Calculated properties

Calculations on Ca2AlSi3 in Imm2 with PET-OMat-S (machine-learned potential) yield a bulk modulus B of 58 GPa. Calculations on erbium oxyselenide in P-3m1 with r²SCAN yield a bulk modulus B of 127 GPa.